Simulation summary

Calculations on Y6Ge2SbS3 (C2/m, monoclinic) with r2SCAN meta-GGA yield an energy above hull of 49 meV/atom, a cohesive energy of 5.39 eV/atom, a states at Fermi level of 0.18 per eV per atom, an unenhanced Sommerfeld coefficient of 5.2 mJ/(mol K²), a density of 5.10 g/cm³ and a formation energy with spin-orbit coupling of -1.733 eV/atom.